DFT results

compound & symmetry & method & result \\
\hline
CaPd$_2$Al$_2$ & I4/mmm & r2SCAN & closest Pd–Al contact distance 2.47 Å; closest Ca–Pd contact distance 3.25 Å \\
Y$_2$Ir$_5$Ga$_4$ & Fmmm & r2SCAN & closest Ir–Ga contact distance 2.43 Å; closest Y–Ga contact distance 3.18 Å \\
K$_2$BaMnBr$_6$ & P2$_1$/c & r²SCAN+U+rVV10 & closest Mn–Br contact distance 2.69 Å; closest Ba–Br contact distance 3.17 Å; closest K–Br contact distance 3.25 Å \\
Mg4In3 & I4/mmm & r2SCAN & closest Mg–In contact distance 3.01 Å \\
HfNb3Al2C2 & P3m1 & r2SCAN & closest Nb–C contact distance 2.19 Å; closest Hf–C contact distance 2.23 Å; closest Nb–Al contact distance 2.87 Å \\
RaSrMnWO$_6$ & F-43m & r²SCAN+U & closest W–O contact distance 1.93 Å; closest Mn–O contact distance 2.18 Å; closest Ra–O contact distance 2.90 Å; closest Sr–O contact distance 2.90 Å \\
EuBeH$_4$ & Pnma & r2SCAN & closest Be–H contact distance 1.43 Å; closest Eu–H contact distance 2.40 Å \\
CuC2NH2Br & P-1 & r²SCAN+rVV10 & closest C–H contact distance 1.08 Å; closest C–N contact distance 1.34 Å; closest Cu–N contact distance 1.97 Å; closest Cu–Br contact distance 2.48 Å \\